Simulation summary

* ordered Mg0.5Cd0.5F2 (space group #36): r2SCAN atomic volume 12 A^3/atom
* ordered Ge0.5Si0.5C (space group #115), -0.5% uniaxial strain parallel to [001]: GFN1-xTB (tight binding) atomic volume 12 A^3/atom